First-principles data

At the r2SCAN+U level, LiFeF₆ (R3̄) shows a volume of the unit cell (hexagonal axes, 24 atoms) of 270.2 Å³.
According to MACE-MPA-0 (machine-learned potential), MgPbSSe (P3m1) has a volume of the unit cell (4 atoms) of 126.1 Å³.
At the r2SCAN+U level, BaDyFe₂O₅ (Pmma) shows a volume of the unit cell (18 atoms) of 234.2 Å³.
At the MACE-MPA-0 (machine-learned potential) level, spinel cobalt chromite (Fd3̄m) (remark: not the ground state) shows a volume of the unit cell (Z = 8) of 600.7 Å³.
At the r2SCAN+rVV10 level, AuWSe₃ (P1̄) shows a volume of the unit cell of 685.2 Å³, a number of formula units Z of 6 and a volume per atom of 22.84 Å³.
At the rVV10 level, MgPb₂I₆ (C2/m) shows a volume of the unit cell (Z = 2) of 731.6 Å³.
At the MACE-MPA-0 (machine-learned potential) level, Sn₂ZrTiO₆ (R3m) shows a volume of the unit cell (hexagonal axes) of 430.7 Å³ and a number of formula units Z of 3.
According to optB88-vdW, BaCa₂LaAu (P4/mmm) has a volume of the unit cell of 197.7 Å³ and a number of formula units Z of 1.
At the HSE06 level, Ga₃Pt₂ (P3̄m1) shows a volume of the unit cell (5 atoms) of 81.85 Å³.
At the BLYP level, clinopyroxene calcium magnesium metasilicate shows a volume of the unit cell of 467.6 Å³, a number of formula units Z of 4 and a volume per atom of 11.69 Å³.
According to r2SCAN, Fe₃Al₂Sn₄ (Cmcm) has a volume of the unit cell (36 atoms) of 640.1 Å³ and a volume per atom of 17.78 Å³.
According to optB86b-vdW, Y₆C₂N (C2/m) has a volume of the unit cell (18 atoms) of 391.9 Å³.
According to PBEsol, AgSnBr3 (P1) has a volume of the unit cell of 169.6 Å³ and a number of atoms in the cell of 5.
According to r2SCAN, Sc₆Pt₂Ga (Immm) has a volume of the unit cell of 755.6 Å³ and a number of formula units Z of 4.
At the r2SCAN level, Be₄CdZn₃S₈ (P3m1) shows a volume of the unit cell of 281.5 Å³, a number of atoms in the cell of 16 and a volume per atom of 17.59 Å³.
According to r2SCAN, Ti₂CSi (Imm2) has a volume of the unit cell (8 atoms) of 98.01 Å³.